1. KMg(NH)(NH2) (space group Pnma): r2SCAN electron density of states mass 0.42 m_e, effective density of conduction states at 300 K 6.9e+18 per cm³, distance to the next conduction band 1.19 eV, hole mass 1.9 m_e, hole density of states mass 5.8 m_e, effective density of valence states at 300 K 3.5e+20 per cm³
2. CsYTiS4 (space group P21/m): r2SCAN+rVV10 electron density of states mass 3.9 m_e, effective density of conduction states at 300 K 1.9e+20 per cm³, distance to the next conduction band 0.06 eV, hole mass 1.4 m_e, hole density of states mass 3.0 m_e, effective density of valence states at 300 K 1.3e+20 per cm³
3. Li4V(BO3)2 (space group Pnnm): r2SCAN+U electron density of states mass 0.65 m_e, effective density of conduction states at 300 K 1.3e+19 per cm³, distance to the next conduction band of its spin 0.32 eV, hole density of states mass 31 m_e, effective density of valence states at 300 K 4.3e+21 per cm³, distance to the next valence band of its spin 0.00 eV
4. chalcopyrite AgGaSe2: r2SCAN electron density of states mass 0.10 m_e, effective density of conduction states at 300 K 8.4e+17 per cm³, distance to the next conduction band 1.88 eV, hole mass 0.58 m_e, hole density of states mass 0.69 m_e, effective density of valence states at 300 K 1.4e+19 per cm³